Computed values

BaAg2(011) [Imma] grown on LaGaO3(100) [Pnma] by r2SCAN+rVV10 => shortest nearest-neighbour distance across the interface 2.46 Å, interfacial dipole -1.35 eV
Pm-3m YAg(100) on Cmce LaOS(110) by r2SCAN+rVV10 => shortest nearest-neighbour distance across the interface 2.17 Å, interfacial dipole 1.47 eV
Ni3Se2(01-12) [R32] grown on Gd2Ti2O7(110) [Fd-3m] by r2SCAN+rVV10 => shortest nearest-neighbour distance across the interface 1.94 Å, interfacial dipole 0.80 eV
CuAl(001) [C2/m] grown on Ga2O3(100) [C2/m] by r2SCAN+rVV10 => shortest nearest-neighbour distance across the interface 1.84 Å, interfacial dipole 0.02 eV
Zr(10-10) [P6_3/mmc] grown on MgO(100) [Fm-3m], fit 2 by r2SCAN+rVV10 => shortest nearest-neighbour distance across the interface 2.28 Å, interfacial dipole 2.19 eV
TmIn3(111) [Pm-3m] grown on SrZn2P2(0001) [P-3m1] by r2SCAN+rVV10 => shortest nearest-neighbour distance across the interface 2.78 Å, interfacial dipole -0.124 eV
CuSe2(101) [Pnnm] grown on InGaSb2(001) [P-4m2] [zincblende (100)] by r2SCAN+rVV10 => shortest nearest-neighbour distance across the interface 2.83 Å, interfacial dipole 0.87 eV
RhTe(10-10) [P6_3/mmc] grown on Sr3GeO(100) [Pnma] by r2SCAN+rVV10 => shortest nearest-neighbour distance across the interface 2.69 Å, interfacial dipole 2.65 eV
SrCl2(111) [Fm-3m] grown on SiO2(100) [P4_32_12] by r2SCAN+rVV10 => shortest nearest-neighbour distance across the interface 2.06 Å
Ag(111) [Fm-3m] grown on Mg2Sn(111) [Fm-3m] by r2SCAN+rVV10 => shortest nearest-neighbour distance across the interface 2.72 Å, interfacial dipole 1.52 eV
WN(0001) [P-6m2] grown on GdNbO4(110) [C2/c] by r2SCAN+rVV10 => shortest nearest-neighbour distance across the interface 1.87 Å, interfacial dipole 3.18 eV
PtSn2(111) [Fm-3m] grown on CaTiO3(010) [Pnma] by r2SCAN+rVV10 => shortest nearest-neighbour distance across the interface 2.21 Å, interfacial dipole 2.43 eV
ScSb(100) [Fm-3m] grown on TaP(001) [I4_1md] by r2SCAN+rVV10 => shortest nearest-neighbour distance across the interface 2.75 Å, interfacial contact potential -0.270 eV
CoSi(110) [P2_13] grown on CuNbO3(110) [C2/m] by r2SCAN+rVV10 => shortest nearest-neighbour distance across the interface 1.68 Å, interfacial dipole 0.18 eV
MoO2(100) [P4_2/mnm] grown on Cu3TaS4(110) [P-43m], fit 2 by r2SCAN+rVV10 => shortest nearest-neighbour distance across the interface 1.85 Å, interfacial dipole 1.14 eV
PtCoO2(01-12) [R-3m] grown on LaInO3(001) [Pnma] by r2SCAN+rVV10 => shortest nearest-neighbour distance across the interface 1.89 Å, interfacial dipole 0.959 eV
I4/mmm MoSi2(001) on Cmcm DyCl3(001) by r2SCAN+rVV10 => shortest nearest-neighbour distance across the interface 3.16 Å, interfacial dipole 0.122 eV
SiC(100) [F-43m] grown on CdS(10-10) [P6_3mc] by r2SCAN+rVV10 => shortest nearest-neighbour distance across the interface 1.88 Å
Cr(100) [Im-3m] grown on YF3(010) [Pnma] by r2SCAN+rVV10 => shortest nearest-neighbour distance across the interface 2.10 Å, interfacial dipole 0.65 eV
Pt2Si(101) [I4/mmm] grown on Bi2O2S(021) [Pnnm] by r2SCAN+rVV10 => shortest nearest-neighbour distance across the interface 2.24 Å, interfacial dipole 0.866 eV
P63/mmc Ti2GaN(0001) on P63mc CdS(10-10) by r2SCAN+rVV10 => shortest nearest-neighbour distance across the interface 2.42 Å, interfacial dipole -0.10 eV
SiO2(10-10) [P3_221] grown on ZrO2(110) [Fm-3m] by r2SCAN+rVV10 => shortest nearest-neighbour distance across the interface 1.62 Å
InAs(100) [F-43m] grown on ZnTe(100) [F-43m], fit 2 by r2SCAN+rVV10 => smallest atom-to-atom distance between the two slabs 2.42 Å
Ni3B(001) [Pnma] grown on Cu2CdSiSe4(110) [Pmn2_1] by r2SCAN+rVV10 => shortest nearest-neighbour distance across the interface 2.12 Å, interfacial dipole 0.514 eV
LuMg(110) [Pm-3m] grown on MoO3(100) [Pnma] by r2SCAN+rVV10 => shortest nearest-neighbour distance across the interface 1.89 Å, interfacial dipole -2.50 eV
Ag2F(10-10) [P-3m1] grown on HfSiO4(110) [I4_1/amd], fit 2 by r2SCAN+rVV10 => shortest nearest-neighbour distance across the interface 2.03 Å, interfacial dipole -1.12 eV
Zr2InN(10-10) [P6_3/mmc] grown on Ag3PS4(010) [Pmn2_1] by r2SCAN+rVV10 => shortest nearest-neighbour distance across the interface 2.49 Å, interfacial dipole -1.34 eV
ZrC(100) [Fm-3m] grown on BaTiO3(11-20) [R3m] by r2SCAN+rVV10 => shortest nearest-neighbour distance across the interface 2.14 Å, interfacial dipole 0.56 eV
PdCoO2(01-12) [R-3m] grown on C(110) [Fd-3m] by r2SCAN+rVV10 => shortest nearest-neighbour distance across the interface 1.39 Å
Ia-3d Y3Al5O12(110) on F-43m SiC(110) by r2SCAN+rVV10 => shortest nearest-neighbour distance across the interface 1.61 Å
P-6m2 WC(10-10) on P42/nmc HgI2(001) by r2SCAN+rVV10 => shortest nearest-neighbour distance across the interface 3.50 Å, interfacial dipole 0.11 eV
Ti2AlN(0001) [P6_3/mmc] grown on In2Si2O7(010) [C2/m] by r2SCAN+rVV10 => shortest nearest-neighbour distance across the interface 1.91 Å, interfacial dipole 1.58 eV